DFT results

When CsTlMgBr4 [#11] is calculated with DFT-HSE06, the theoretical minimum direct band gap is 4.51 eV, the bandgap calculated with spin–orbit coupling (SOC) is 4.10 eV and the theoretical min. direct gap (incl. SOC) is 4.15 eV.

When KNaTaCl6 [#163] is calculated with DFT-HSE06, the theoretical minimum direct band gap is 1.41 eV.

We ran DFT-HSE06 on Hg3Te2I2 [#15] and found that its theoretical minimum direct band gap is 2.24 eV, its bandgap calculated with spin–orbit coupling (SOC) is 1.95 eV and its theoretical min. direct gap (incl. SOC) is 1.95 eV. In the lab, it shows a band gap of 2.1 eV (monoclinic) and a band gap of 1.93 eV.

We ran DFT-r2SCAN on BaSrY2S5 [#12] and found that its theoretical minimum direct band gap is 1.23 eV.